According to MACE-MPA-0 (machine-learned potential), Cu₂Ni₃Sn₂ (R3̄m) has a volume of the unit cell (hexagonal axes) of 302.9 Å³ and a number of formula units Z of 3.

At the GAM level, BaVCl6 (R-3) shows a unit cell volume (hexagonal axes) of 626.0 Å³ and a number of atoms in the cell of 24.

According to GGA-PBEsol, zinc-blende beryllium sulphide has a volume of the unit cell of 113.3 Å³, a number of formula units Z of 4 and a volume per atom of 14.16 Å³.

At the r2SCAN+rVV10 level, C₆H₈BrN₃O₂ (P2₁/c) shows a unit cell volume (Z = 4) of 787.2 Å³ and a volume per atom of 9.840 Å³.

According to r2SCAN0, ceria (cerium(IV) oxide) has a unit-cell volume of 156.5 Å³, a number of atoms in the cell of 12 and a volume per atom of 13.04 Å³.

At the GGA-PBEsol level, Al₂Mo (P4/mmm) shows a cell volume V (3 atoms) of 56.75 Å³.

At the MACE-MPA-0 (machine-learned potential) level, Co2Cu3NiAl6 (Pm) shows a cell volume of 148.3 Å³ and a number of atoms in the cell of 12.

At the r²SCAN level, Sr₁₀Pd (C2/m) shows a unit-cell volume of 1152 Å³ and a number of atoms in the cell of 22.

At the PET-MAD-S 1.6 (machine-learned potential) level, CsPbI₂Br perovskite (P4/mmm) shows a unit cell volume (5 atoms) of 239.2 Å³.

At the GGA-PBE level, zinc-blende tungsten carbide shows a cell volume V (Z = 4) of 103.5 Å³.

According to GGA-PBEsol, BaNi₄InO₇ (F4̄3m) has a conventional cell volume of 651.2 Å³, a number of atoms in the cell of 52 and a volume per atom of 12.52 Å³.

According to HSE, CuInC₄N₄ (P4̄3m) has a unit-cell volume of 226.3 Å³, a number of atoms in the cell of 10 and a volume per atom of 22.63 Å³.

At the r²SCAN level, V₈N (P4₂/mnm) shows a unit cell volume of 222.7 Å³, a number of atoms in the cell of 18 and a volume per atom of 12.37 Å³.

According to r²SCAN, CsSc₃Ru₂Sn (I4/mmm) has a conventional cell volume of 1669 Å³ and a number of formula units Z of 8.

According to SevenNet-0+D3(BJ) (machine-learned potential), ordered Sn₀.₅Ge₀.₅O₂ (Cmmm) has a unit cell volume of 131.7 Å³ and a number of atoms in the cell of 12.

According to rev-vdW-DF2, WTi2S2Se4 (P3m1) has a cell volume of 189.4 Å³, a number of atoms in the cell of 9 and a volume per atom of 21.04 Å³.

According to PET-OMat-S (machine-learned potential), MoFeGe (P6̄2m) (remark: not the ground state) has a cell volume of 123.1 Å³ and a number of atoms in the cell of 9.

At the rVV10 level, Sn₃SeS₅ (R3) shows a unit cell volume (hexagonal axes, Z = 3) of 653.3 Å³.

According to MACE-MPA-0 (machine-learned potential), Sr₂TiSnO₆ (P4/mmm) has a unit cell volume of 130.4 Å³, a number of atoms in the cell of 10 and a volume per atom of 13.04 Å³.

According to SevenNet-l3i5 (machine-learned potential), Si₃Sn₂C (P321) has a volume of the conventional unit cell of 250.9 Å³ and a number of atoms in the cell of 12.

At the GGA-PBEsol level, Hf₂ZrN (Cmmm) shows a unit cell volume (Z = 2) of 137.6 Å³.

At the PET-MAD-S 1.6 (machine-learned potential) level, C15 ZrZn₂ (Fd3̄m) shows a conventional cell volume of 393.8 Å³ and a number of atoms in the cell of 24.

At the PBEsol+SOC level, VNb₃ (Fm3̄m) shows a cell volume of 262.3 Å³, a number of atoms in the cell of 16 and a volume per atom of 16.39 Å³.

At the r2SCANh level, La₁₂NbSb₃O₂₈ (C2/m) shows a unit cell volume of 1315 Å³ and a number of formula units Z of 2.